First-principles data

## Sr3ZrTi2O9 (C2/m)
r2SCAN results
electric field gradient (EFG) Vzz at zirconium nuclei: 1.34 ×10²¹ V/m²
ηQ(Zr): 0.20
Zr quadrupolar coupling constant CQ (absolute value): 5.68 MHz
max. NQR freq. (Zr): 1.69 MHz